1. skippenite (Bi2TeSe2) (space group R-3m), point defect Zr_Bi: a hydrogen-like model (on r²SCAN+rVV10's band mass) (remark: a hydrogen-like estimate) deepest defect transition level measured from the nearer of the VBM and CBM (HSE06) 0.00 eV, E_C − E_D for Zr (HSE06) 0.00 eV